At the r2SCAN level, AsCdO₆Sb (No. 163) shows a principal component of the electric field gradient at the arsenic site of 1.64 ×10²¹ V/m², an asymmetry parameter of the electric field gradient at As of 0.00, an As quadrupolar coupling magnitude of 12.4 MHz, a highest-frequency As NQR line of 6.18 MHz, a principal component of the electric field gradient at the oxygen site of -11.6 ×10²¹ V/m² and an asymmetry parameter of the electric field gradient at O of 0.65.
According to r2SCAN+rVV10 and r2SCAN, Cu₂MoTe₄ (No. 121) has a maximum thickness-shear electromechanical coupling coefficient k² of 0.5 %, a largest effective transverse piezoelectric coefficient of a clamped film of 0.09 C m⁻² and a maximum thin-film energy harvesting figure of merit of 0.08 GPa.